At the r2SCAN meta-GGA level, amorphous La<sub>22.7</sub>Al<sub>8.5</sub>Si<sub>7.3</sub>O<sub>61.5</sub> (remark: a learned potential made the glass) shows a formation energy of -3.450 eV/atom.

According to r2SCAN meta-GGA, amorphous aluminum silicon lanthanum oxynitride (Al$_{0.58}$Si$_{0.37}$La$_{0.05}$O$_{0.843}$N$_{0.562}$) (remark: a learned potential made the glass) has a formation energy of -2.264 eV/atom.